First-principles data

Task: estimate the r²SCAN result for calcium lanthanum titanium oxide (CaLa2TiO6) (space group P21/c, #14).
Answer: energy separation ΔE to the next valence band 0.00 eV

Q: What does r²SCAN give for calcium nickel silicide (CaNi5Si2) (space group Immm, #71)?
A: The unscreened Drude ħω_p is 3.87 eV, the minimum unscreened plasma energy over polarizations is 2.95 eV, the lowest plasmon frequency is 17.62 eV, the −ε′/ε″ (633 nm) is 0.46, the solar absorptance of an opaque sample is 37 % and the daylight transmittance of a 10 nm film is 29 %.

Q: What does r2SCAN+rVV10 give for mercury ruthenium bromide (HgRuBr6) (space group C2/m, #12)?
A: The distance between the nearest ruthenium and bromine atoms is 2.43 Å and the distance between the nearest mercury and bromine atoms is 2.72 Å.

Q: What does r²SCAN give for the (151) facet of TaGa2 intermetallic (space group Cmcm, #63)?
A: The work function φ is 4.27 eV.